Q: What does r²SCAN with HSE06 band edges give for a gallium vacancy defect (Vac_Ga) in Cu₃In₂GaSe₆ (space group C2)?
A: The N_unpaired (q = -2) is 1 and the N_unpaired (q = -3) is 0.00.

Q: What does r²SCAN+rVV10 give for C₁₄H₁₈O₃ (space group P1)?
A: The convex hull distance ΔE_hull is 181 meV per atom, the cohesive energy per atom is 4.73 eV per atom and the mass density is 1.33 g cm⁻³.

Task: estimate the r²SCAN with HSE06 band edges result for Yb deposited on GaN(000-1) (remark: this method failed its lab check).
Answer: n-type SBH 0.62 eV and p-type SBH 2.53 eV

Q: What does r²SCAN+rVV10 give for the interface between Cu(111) and anti-CdI2-type Ta₂C(0001)?
A: The ideal work of separation (W_sep) is 4.48 J/m², the work of adhesion (lesser of the work of separation and twice the metal surface energy) is 3.71 J/m², the equilibrium contact angle is 0 degrees and the interfacial distance is 2.15 Å.

Task: estimate the r²SCAN result for TbPdTl (space group P-62m).
Answer: high-energy cut-off of the phonon spectrum 20 meV

Q: What does r²SCAN shifted to the HSE06 gap give for Cs₄B₉S₉ (space group P-1)?
A: The index of refraction at 589 nm along a principal axis tilted 18° from b is 1.97, the refractive index n at 34° from [100] (λ = 589 nm) is 1.98 and the RI at 589 nm (44° from the c axis) is 1.99.

Q: What does r²SCAN shifted to the HSE06 gap give for Tl2PtS2 (space group Pbam)?
A: The n(0) is 3.50, the electronic part of the relative permittivity (ε_el) is 12.2, the RI at 589 nm is 4.37, the optical anisotropy Δn in the long-wavelength limit is 0.363, the refractive-index anisotropy at 589 nm is 1.106 and the absorption threshold for vertical transitions at α = 1 μm⁻¹ is 1.35 eV.

Task: estimate the HSE06 + SOC result for conduction-band electrons in AgOCN (space group P2₁/m).
Answer: S (900 K, doping 1e+18 cm⁻³) -759 μV K⁻¹, S (900 K, doping 1e+19 cm⁻³) -561 μV K⁻¹, S (900 K, doping 1e+20 cm⁻³) -365 μV K⁻¹ and S (900 K, doping 1e+21 cm⁻³) -183 μV K⁻¹

Q: What does HSE give for ZrSi₄C₅ (space group I-4) (in the TiSi₄C₅ lattice)?
A: The theoretical E_gap is 2.62 eV.

Q: What does r²SCAN+U shifted to the HSE06 gap give for NiCr₂O₄ (space group Ima2)?
A: The absorption threshold for vertical transitions at α = 1 μm⁻¹ is 3.72 eV, the theoretical absorption threshold measured from the band-gap energy is 0.04 eV, the absorption threshold for vertical transitions at α = 10 μm⁻¹ is 4.19 eV, the 589 nm absorption coefficient due to k-conserving transitions is 0.00 per μm and the η_max of an ideal 0.5 μm thick solar cell (direct transitions only) is 0.4 %.

Q: What does r²SCAN+rVV10 give for a VH₂(110) [Fm-3m]/Gd₂O₃(110) [Ia-3] junction (remark: this method failed a lab check: work of separation)?
A: The separation work is 1.39 J/m².

Task: estimate the r²SCAN result for Sc₃ZrSn₂N₂ (space group P3m1).
Answer: Sc–N nearest-neighbor distance 2.21 Å, Zr–N nearest-neighbor distance 2.31 Å and Sc–Sn nearest-neighbor distance 3.07 Å